Simulation summary

Task: estimate the r²SCAN result for LiAgIn2 in Fm-3m.
Answer: unit cell volume 316.0 Å³, number of formula units Z 4 and volume per atom 19.75 Å³

Q: What does r²SCAN give for TiNiRhIn in F-43m?
A: The unit cell volume is 238.1 Å³, the number of formula units Z is 4 and the volume per atom is 14.88 Å³.

Q: What does r²SCAN+U+rVV10 give for TiSbO2 in C222_1?
A: The unit cell volume is 2533 Å³, the number of formula units Z is 40 and the volume per atom is 15.83 Å³.

Task: estimate the rev-vdW-DF2 result for WMoTe4 in P-6m2.
Answer: unit cell volume 152.5 Å³, number of formula units Z 1 and volume per atom 25.41 Å³